First-principles data

[r2SCAN] Ag2 Cr2 Ni1 S6 (C2/m): TMF = 305 K, TCW = -177 K, bandwidth of the spin-wave dispersion = 55 meV, max. magnon speed = 23 km/s, slowest magnon speed = 5.3 km/s
[r2SCAN+rVV10] Ba1 Cu1 Sr1 Zn1 (R3m): 5p-projected electron count per Ba site in the occupied bands = 6.0, mean energy of the filled barium 5p states measured from the Fermi level = -14.29 eV, 3d-projected electron count per Cu site in the occupied bands = 9.9, mean energy of the filled copper 3d states measured from the Fermi level = -3.01 eV, 3d-projected electron count per Zn site in the occupied bands = 10, mean energy of the filled zinc 3d states measured from the Fermi level = -7.40 eV
[r2SCAN] Al4 Ru1 Y1 (Pmma): shortest Ru–Al distance = 2.36 Å, shortest Y–Ru distance = 2.91 Å
[r2SCAN+U] Ga1 O6 Y3 (Ia3̄), spin polarisation off: atomic volume = 13.6 Å^3/atom
[r2SCAN] Cu1 F6 Te1 (C2/c): VB1–VB2 splitting in the spin channel of the VBM = 0.40 eV
[r2SCAN+rVV10] C₂₄H₂₂CoN₈O₄S₂ (P1̄): distance to the convex hull = 212 meV atom⁻¹, cohesive energy per atom = 5.03 eV/atom, mass per unit volume = 1.63 g/cm^3
[r2SCAN+U] F1 Nb2 O7 W1 (Cmmm): net magnetic moment μ = 0.00 μB/atom
[PBEsol] Ni2 Pd1 Pt1 Si4 Ti4 (Pm), lattice fixed to that of Hf₄PdPtNi₂Si₄: theoretical minimum direct band gap = 0.696 eV
[r2SCAN with HSE06 band edges] Al4SiO8 (C2/m), Co on Al's site, site 4i at 0.24 0 0.64: (+1/0) charge transition level above the VBM = 1.08 eV, (+1/0) charge transition level below the CBM = 5.55 eV, (0/-1) charge transition level above the VBM = 3.42 eV, (0/-1) charge transition level below the CBM = 3.21 eV, (-1/-2) charge transition level above the VBM = 6.50 eV, (-1/-2) charge transition level below the CBM = 0.13 eV
[r2SCAN] Cu2 In2 S3 Te1 (C2): r2SCAN-BTE phonon thermal conductivity at 300 K, maximised over all directions = 6.67 W/m·K
[r2SCAN+rVV10 with HSE06 band edges] Pm-3m CsBr(110) on P63/mmc CaIn2P2(0001): valence-band offset (film minus the substrate) = -3.95 eV, conduction-band offset (film minus the substrate) = 0.471 eV
[r2SCAN] Ga5 Mg1 (Cmmm): Vzz(Mg) = -0.01 ×10²¹ V/m²
[r2SCAN] N1 Sc3 (P6₃/mmc) (remark: the magnetic order is undecided): net magnetic moment μ = 0.26 μB/atom
[DD-RSH-CAM] K2TaSCl5 (I4mm): theoretical minimum direct band gap = 4.832 eV
[r2SCAN] CaAuIn4 (Cmcm): shortest Au–In distance = 2.80 Å, shortest In–In distance = 3.02 Å, shortest Ca–In distance = 3.18 Å
[r2SCAN + spin-orbit coupling] Ba5Nb2O10 (Cmc21), holes (remark: The holes are so heavy that they may hop rather than move in bands, which the calculation assumes): 300 K Seebeck coefficient when doped to 1e+18 carriers per cubic centimeter = 762 μV/K, 300 K Seebeck coefficient when doped to 1e+19 carriers per cubic centimeter = 563 μV/K, 300 K Seebeck coefficient when doped to 1e+20 carriers per cubic centimeter = 365 μV/K, 300 K Seebeck coefficient when doped to 1e+21 carriers per cubic centimeter = 166 μV/K
[r2SCAN+rVV10] As₅Te₂₇Se₆₈ glass (remark: a learned potential made the glass): εs = 23.2
[DD-RSH-CAM] GaAl4Sb5 (Imm2), Sb vacancy, site 2b at 0 0.5 0.75 (remark: further charges may be stable): (-1/-3) charge transition level above the VBM = 1.15 eV
[r2SCAN] Ir3 Si4 (Pnma), evaluated at temperature T = 300 K (remark: metallic, and in good metals electrons carry most of the heat; the lattice part leaves out scattering by electrons, so may be too high): phonon thermal conductivity = 8.5 W/m·K, phonon thermal conductivity of the isotopically pure crystal = 8.6 W/m·K, polycrystalline lattice thermal conductivity (100 nm grain size) = 5.3 W/m·K, lattice thermal diffusivity = 3.5 mm²/s, constant-volume volumetric heat capacity ρc_v = 2.47 MJ/(m³ K), specific-heat-weighted anharmonic phonon linewidth in percent of frequency = 1.0
[r2SCAN] Ca2CuZn (Amm2): bulk modulus = 37 GPa
[rMS-RPBEl] Ag1 Ga1 Mg1 Se3 (Cm): mh* (harmonic average over directions) = 0.854 m0
[r2SCAN] TaPd3Au (C2/m): CIELAB lightness = 80, color coordinate a* = 0.00, CIELAB b* = 2, metric chroma C*ab = 2
[HSE06] As4 Ca5 P4 (C2/m), (131) surface plane, terminated by P over As, from the bulk band edges: surface ionization potential = 4.68 eV
[r2SCAN+U] Cu3ZnMn4O12 (Im-3): distance to the convex hull = 86 meV atom⁻¹, mass per unit volume = 6.04 g/cm^3
[r2SCAN] CaNiSb (Pnma): wavelength of the dip in R(λ) = 700 nm, reflectivity at the dip wavelength = 29 %
[r2SCAN+U] La3 Mo1 O7 (P2₁2₁2₁): net magnetic moment μ = 0.00 μB/atom
[r2SCAN+rVV10] B₄₉N₂₁H₃₀ glass (at.%, density 2.272 g/cm³) (remark: a learned potential made the glass; this method failed its lab check; its conductivities tend to be low): AF thermal conductivity at 300 K = 1.36 W/m·K, thermal diffusivity α at 300 K = 0.573 mm²/s
[r2SCAN+rVV10 with HSE06 band edges] monoclinic NbAs₂ (201̄) contact to monoclinic B₄C (010) (remark: this method failed a lab check: a barrier's change between two metals on one substrate): barrier height ΦBn = 2.10 eV, barrier height ΦBp = 1.68 eV
[HSE06 + spin-orbit coupling] Ca1 Sb1 Sr1 (I4/mmm), mobile holes (h⁺): maximum power factor divided by relaxation time at 300 K = 13 ×10¹⁰ W/(m K² s), maximum power factor divided by relaxation time at 600 K = 17 ×10¹⁰ W/(m K² s), maximum power factor divided by relaxation time at 900 K = 19 ×10¹⁰ W/(m K² s)
[HSE06 with independent particles, at long wavelengths] CsCl2F (R3m), wavelength: 193: long-wavelength refractive index (HSE06-IPA) = 1.74, Δn(ω→0) (IPA on HSE06 bands) = 0.563
[PBEsol+D3(BJ)] Al2 Se1 Te3 Zn1 (P1): electron effective mass = 0.20 m0
[r2SCAN] Bi3 Rh4 Sb1 Zr4 (P4̄3m): mass per unit volume = 9.759 g/cm^3, mean NN distance = 2.749 Å, a = 6.379 Å, average bond length from Sb to its 4 closest atoms = 2.723 Å, average bond length from Bi to its 4 closest atoms = 2.775 Å